First-principles data

MnO<sub>6</sub>Pb<sub>2</sub>Ti (space group P4/mmm, no. 123) / MACE-MPA-0 (machine-learned potential) / volume of the unit cell 123.4 Å³ / number of formula units Z 1
CoPd<sub>2</sub>Sc<sub>4</sub>Zn (space group R-3m, no. 166) / GGA-PBEsol / volume of the unit cell (hexagonal axes, Z = 3) 405.3 Å³ / volume per atom 16.89 Å³
Ga<sub>2</sub>GeZr (space group Cmcm, no. 63) / r²SCAN / volume of the unit cell 844.8 Å³ / number of atoms in the cell 48 / volume per atom 17.60 Å³
Li<sub>2</sub>FeSiO<sub>4</sub> (lithium iron orthosilicate) (space group P2<sub>1</sub>, no. 4) / r2SCAN+U / volume of the unit cell (Z = 2) 167.2 Å³
CNbSiSn (space group Pmn2<sub>1</sub>, no. 31) / MACE-MPA-0 (machine-learned potential) (remark: doubtful: it relaxed to a cell whose proportions differ from the given one's by over 8%) / volume of the unit cell 125.4 Å³ / number of formula units Z 2 / volume per atom 15.67 Å³
Cd<sub>2</sub>O<sub>3</sub>Sr (space group Immm, no. 71) / MACE-MPA-0+D3(BJ) (machine-learned potential) / volume of the unit cell 180.0 Å³ / number of atoms in the cell 12 / volume per atom 15.00 Å³
SrCaAu2P2 (space group Imm2) / HSE / volume of the unit cell 528.6 Å³ / number of formula units Z 4
ordered Hf<sub>0.5</sub>Ti<sub>0.5</sub>S<sub>2</sub> (space group P2<sub>1</sub>, no. 4) / HSE / volume of the unit cell 224.7 Å³ / number of atoms in the cell 12